Computed values

Task: estimate the r2SCAN result for Cr2Ti3 (space group R-3m, rhombohedral).
Answer: density of states within about 0.2 eV of the Fermi energy 0.779 states/eV per atom

Task: estimate the r2SCAN result for Ag2MgBa3 (space group P4/mmm, tetragonal) (constrained to the Ca3MgAg2 lattice).
Answer: density of states within about 0.2 eV of the Fermi energy 0.908 states/eV per atom, Drude plasma energy ħω_p averaged over directions 4.508 eV, free-carrier plasma energy in the ab plane 4.416 eV, intraband plasma frequency ωp (E ∥ c) 4.686 eV, direction-averaged resistivity scaling figure of merit (ρ0λ) 12.13 10⁻¹⁶ Ω m² and in-plane ρλ product 12.18 10⁻¹⁶ Ω m²

Task: estimate the HSE03 result for Rh3Au (space group P-6m2, hexagonal) (constrained to the IrRh3 lattice).
Answer: density of states within about 0.2 eV of the Fermi energy 1.283 states/eV per atom and mean Fermi speed 3.689 10⁵ m/s

Task: estimate the r2SCAN result for a (11-20)-oriented surface of Cu2YLaSi2 (space group P-3m1, trigonal) (4.1-Å-thick slab) (remark: doubtful: the cells may differ in a second way, such as a distortion that only some of them made, so their differences needn't come from the stated change).
Answer: density of states within about 0.2 eV of the Fermi energy 0.466 states/eV per atom